Computed values

Cu(111) on MoB2(10−14) (rhombohedral MoB2 structure) by r2SCAN+rVV10 -> work of separation (WoS) 3.09 J/m2, effective work of adhesion min(W_sep, 2γ_metal) 3.09 J/m2, wetting angle 48 deg, equilibrium interfacial distance d_0 1.78 Å
cubic InP (111)B on α-GaGeTe (0001) by r2SCAN+rVV10 -> work of interfacial separation 0.28 J/m2, shortest film–substrate distance 3.82 Å, interfacial dipole energy 1.07 eV
orthorhombic BiTaO4 (010) on anosovite-type Ta3N5 (110) by r2SCAN+rVV10 -> work of interfacial separation 0.959 J/m2, shortest film–substrate distance 1.96 Å, interfacial dipole energy -1.90 eV
α-CaF2 (110) on cubic LaAlO3 (110) by r2SCAN+rVV10 -> work of interfacial separation 1.18 J/m2, shortest film–substrate distance 2.22 Å, interfacial dipole energy -1.47 eV
tetragonal Nb5Te4 (110) on body-centered cubic Ta (100) by r2SCAN+rVV10 -> work of interfacial separation 1.99 J/m2, shortest film–substrate distance 2.68 Å, contact potential difference (CPD) 0.101 eV
Pnma TlAgTe(001) on R-3c Ga2O3(0001) by r2SCAN+rVV10 -> work of interfacial separation 0.895 J/m2, shortest film–substrate distance 2.49 Å, interfacial dipole energy -0.903 eV
Pt(001) on Hf-ended SrHfO3(101) (orthorhombic perovskite structure) by r2SCAN+rVV10 (remark: this method failed a lab check: a work of adhesion's change between two substrates) -> work of separation (WoS) 1.84 J/m2, effective work of adhesion min(W_sep, 2γ_metal) 1.84 J/m2, wetting angle 105 deg
Cr (110)/polar orthorhombic hafnia-type HfO2 (110) stack by r2SCAN+rVV10 (remark: this method failed a lab check: a work of adhesion's change between two substrates) -> work of separation (WoS) 2.26 J/m2, effective work of adhesion min(W_sep, 2γ_metal) 2.26 J/m2, wetting angle 106 deg
cubic NaBr (110) on cubic Li2Se (110) by r2SCAN+rVV10 -> work of interfacial separation 0.688 J/m2, shortest film–substrate distance 2.64 Å, interfacial dipole energy -0.754 eV
cubic BaO (100) on cubic LaN (100) by r2SCAN+rVV10 -> work of interfacial separation 1.18 J/m2, shortest film–substrate distance 2.60 Å, interfacial dipole energy -1.73 eV
rhombohedral RhF3 (10-14) on rhombohedral BaSnF6 (01-12) by r2SCAN+rVV10 -> work of interfacial separation 1.63 J/m2, shortest film–substrate distance 2.00 Å, interfacial dipole energy 0.59 eV
Pm-3m LaAlO3(110) on R-3m Sb2Te3(0001) by r2SCAN+rVV10 -> work of interfacial separation 0.37 J/m2, shortest film–substrate distance 3.18 Å, interfacial dipole energy -0.03 eV
trigonal PtSe2 (0001) on tetragonal SnO2 (100) by r2SCAN+rVV10 (remark: this method failed a lab check: work of separation) -> work of interfacial separation 0.41 J/m2
cubic NiAl (110) on tetragonal V3B2 (100), fit 2 by r2SCAN+rVV10 -> work of interfacial separation 3.97 J/m2, shortest film–substrate distance 2.02 Å, contact potential difference (CPD) 0.687 eV
C49 ZrSi2 (010) on fcc Co (100) by r2SCAN+rVV10 -> work of interfacial separation 5.29 J/m2, shortest film–substrate distance 2.31 Å, contact potential difference (CPD) -0.00110 eV
hexagonal MoP (0001) on hexagonal ZnO (0001)A by r2SCAN+rVV10 (remark: this method failed a lab check: work of separation) -> work of interfacial separation 3.37 J/m2
tetragonal CoPt (001) on cubic TaN (100) by r2SCAN+rVV10 -> work of interfacial separation 3.57 J/m2, shortest film–substrate distance 2.42 Å, contact potential difference (CPD) 2.25 eV
CsCl-type ErMg (110) on orthorhombic SrCaGe (001) by r2SCAN+rVV10 (remark: this method failed a lab check: work of separation) -> work of interfacial separation 1.23 J/m2
Cmcm CaTi2O4(001) on P-6m2 WC(10-10) by r2SCAN+rVV10 -> work of interfacial separation 2.62 J/m2, shortest film–substrate distance 2.02 Å, contact potential difference (CPD) -2.62 eV
hexagonal Ru (0001) on TiSi2 (111) [Fddd] by r2SCAN+rVV10 -> work of interfacial separation 4.23 J/m2, shortest film–substrate distance 2.24 Å, contact potential difference (CPD) 0.53 eV
tetragonal Mo2N (001) on tetragonal AlInAs2 (001) [zincblende (100)] by r2SCAN+rVV10 (remark: this method failed a lab check: work of separation) -> work of interfacial separation 1.92 J/m2
hexagonal VP (10-10) on δ-TaNi3 (010) by r2SCAN+rVV10 -> work of interfacial separation 4.61 J/m2, shortest film–substrate distance 2.31 Å, contact potential difference (CPD) 0.46 eV
orthorhombic Na2S5 (001) on orthorhombic Ba2ZnBi2 (010) by r2SCAN+rVV10 -> work of interfacial separation 0.662 J/m2, shortest film–substrate distance 2.67 Å, interfacial dipole energy 0.303 eV
Ir(001) on Hf-ended SrHfO3(101) (orthorhombic perovskite structure) by r2SCAN+rVV10 (remark: this method failed a lab check: a work of adhesion's change between two substrates) -> work of separation (WoS) 1.97 J/m2, effective work of adhesion min(W_sep, 2γ_metal) 1.97 J/m2, wetting angle 116 deg